First-principles data

According to r2SCAN + spin-orbit coupling, CCa$_{10}$O$_{27}$P$_6$ (space group P1) has a valence spin splitting of 0.00 meV and a conduction spin splitting of 0.00 meV.

At the DFT-r2SCAN level, Ag$_8$AuF$_6$ (space group P$\bar{3}$) shows an interband ε2 (0.5 eV) of 14, an interband ε2 (0.75 eV) of 2.9, an interband ε2 (1 eV) of 1.5, an interband ε2 (1.25 eV) of 1.4, an interband ε2 (1.5 eV) of 2.3 and an interband ε2 (2 eV) of 3.0.

According to DFT-r2SCAN, Al$_2$Ni$_2$Y (space group I4/mmm) (remark: metallic, and in good metals electrons carry most of the heat) has a bulk over shear modulus of 2.97, a longitudinal sound speed of 5.66 km/s, a transverse sound speed of 2.73 km/s, a mean sound speed of 3.06 km/s, a Debye temperature of 361 K and a minimum lattice thermal conductivity of 0.97 W/(m K).

According to DFT-PBEsol, AuCu$_2$In$_4$ (space group C2/m) has a density of states within about 0.2 eV of the Fermi level of 0.369 states/eV per atom, a shear modulus (Hill average) of 27.35 GPa, a Young's modulus (Hill average) of 73.74 GPa, a Poisson's ratio (Hill average) of 0.348, a longitudinal speed of sound in a polycrystal of 3.570 km/s and a transverse speed of sound in a polycrystal of 1.724 km/s.

According to DFT-HSE06, Na on Cs's site in Cs2I4O11 (space group P21/c) (site 4e at 0.12 0.25 0.06) has a transition level above valence band (+4/0) of 1.06 eV, a transition level below conduction band (+4/0) of 3.27 eV, a transition level above valence band (0/-2) of 2.90 eV and a transition level below conduction band (0/-2) of 1.43 eV.

At the DFT-r2SCAN level, CCrV (space group P3m1) shows a volume of 10.3 Å³ per atom.

At the DFT-r2SCAN level, AgPd6Se8 (space group R-3) shows a mean Bader basin volume (Ag) of 21.6 Å³, a mean Bader basin volume (Pd) of 16.3 Å³ and a mean Bader basin volume (Se) of 24.3 Å³.

According to DFT-r2SCAN, Zn2InGa9 (space group P6/mmm) has an electrons per atom (filled shells, Zn 3d) of 9.9, a band centre from the Fermi level (filled shells, Zn 3d) of -8.13 eV, an electrons per atom (filled shells, In 5s) of 1.4, a band centre from the Fermi level (filled shells, In 5s) of -4.09 eV, an electrons per atom (filled shells, In 5p) of 1.4 and a band centre from the Fermi level (filled shells, In 5p) of -3.66 eV.

At the r2SCAN+rVV10 with HSE06 band edges level, P-3m1 La2O2Se(0001) on I4/m Ga2Te5(100) shows a valence offset (film less substrate) of 0.96 eV and a conduction offset (film less substrate) of 2.73 eV.

According to DFT-PBEsol, a (110)-oriented surface of Hf$_4$NO (space group P2$_1$/c) (9.3 Å film) has a surface energy of 2.43 J/m².

According to DFT-r2SCAN, GaNbO$_4$ (space group I4$_1$md) has a switching barrier upper bound of 177 meV/atom, a polar well depth upper bound of 70.7 meV/atom, an ideal switching field upper bound of 81.4 MV/cm and a non-polar reference's energy above the crystal of 70.7 meV/atom.

According to r2SCAN+rVV10, amorphous As46Se54 (remark: a learned potential made the glass) has a density of 4.43 g/cm³.